Computed values

F as an interstitial at the interface of GaP on Si(001), 1.69×10¹⁴ per cm² | HSE06 | energy change on moving the impurity from bulk silicon to the interface -0.35 eV | dopant energy at the interface relative to that in bulk GaP -0.66 eV | transfer energy from bulk Si to bulk GaP 0.31 eV